First-principles data

Compound, Space group, Method, Remark, Result
perovskite potassium magnesium fluoride, "Pm-3m, #221", PBEsol, -, volume of the conventional unit cell (Z = 1) 63.27 Å³
KNaNb2O6, R3m, PBE, -, "volume of the conventional unit cell (hexagonal axes, 30 atoms) 391.9 Å³"
hcp Re, P63/mmc, PET-MAD-S 1.6 (machine-learned potential), -, volume of the conventional unit cell 29.45 Å³; number of atoms in the cell 2
KLaSeTe, "R3m, #160", r²SCAN, -, "volume of the conventional unit cell (hexagonal axes, 12 atoms) 428.3 Å³"
rock-salt GaN, Fm-3m, LDA, -, volume of the conventional unit cell (8 atoms) 73.32 Å³
BaUSi2O8, "Cmcm, #63", r²SCAN, -, volume of the conventional unit cell (Z = 4) 715.7 Å³
Mg2RhIr, "Imm2, #44", PBE, -, volume of the conventional unit cell (Z = 2) 124.9 Å³; volume per atom 15.61 Å³
Rh2SnP, P21/c, r²SCAN, -, volume of the conventional unit cell (16 atoms) 254.2 Å³
Tl2Cu2SnS4, Ibam, r²SCAN0, -, volume of the conventional unit cell (Z = 4) 830.2 Å³
beta-cobalt aluminide, -, MACE-MPA-0 (machine-learned potential), -, volume of the conventional unit cell 23.16 Å³; number of atoms in the cell 2
Ti5Si, "Cmmm, #65", LDA, doubtful: it relaxed to a cell whose proportions differ from the given one's by over 8%, volume of the conventional unit cell (12 atoms) 181.6 Å³; volume per atom 15.13 Å³
Rb2KCoH6, Fm-3m, PET-OMat-S+D3(BJ) (machine-learned potential), -, volume of the conventional unit cell 568.9 Å³; number of formula units Z 4
MoZr2TiSi8, "Amm2, #38", PET-OMAD-S (machine-learned potential), -, volume of the conventional unit cell (24 atoms) 360.2 Å³
In6Al3GaP10, "Pm, #6", PBEsol, -, volume of the conventional unit cell 465.9 Å³; number of formula units Z 1; volume per atom 23.30 Å³
beryl (Be3Al2Si6O18), -, HSE06+D3, -, volume of the conventional unit cell (58 atoms) 668.7 Å³; volume per atom 11.53 Å³
PtSnMoS6, P3m1, rev-vdW-DF2, -, volume of the conventional unit cell (Z = 1) 178.2 Å³
In3B2P2As3, "Imm2, #44", r²SCAN, -, volume of the conventional unit cell 416.9 Å³; number of formula units Z 2; volume per atom 20.85 Å³
FeNiO2, "C2/m, #12", RPBE, -, volume of the conventional unit cell 79.11 Å³; number of atoms in the cell 8; volume per atom 9.889 Å³
Sr2CoFeO6, "P4/mmm, #123", r²SCAN+U, -, volume of the conventional unit cell 113.4 Å³; number of atoms in the cell 10
Nb2TiN3, "P2/m, #10", PET-OMat-S (machine-learned potential), -, volume of the conventional unit cell (Z = 2) 127.2 Å³; volume per atom 10.60 Å³
Al5P2As3, C2, SevenNet-0 (machine-learned potential), -, volume of the conventional unit cell 447.5 Å³; number of atoms in the cell 20
C15 LaRu2, "Fd-3m, #227", vdW-DF3-opt2, -, volume of the conventional unit cell (24 atoms) 448.3 Å³
BiGaTeO6, "P312, #149", HSE06, -, volume of the conventional unit cell (9 atoms) 115.3 Å³
MgScMoO4, "Imma, #74", HISS, -, volume of the conventional unit cell (Z = 4) 320.8 Å³